DFT results

According to r²SCAN+rVV10, MgSnS3 (R-3) has a density of 3.81 g/cm³, an energy above competing phases of 45 meV/atom and a cohesive energy of 3.85 eV/atom.
According to WC, NaTlO2 (R-3m) (at 4.5 gigapascals) has a hole mass (harmonic mean over directions) of 1.070 m_e.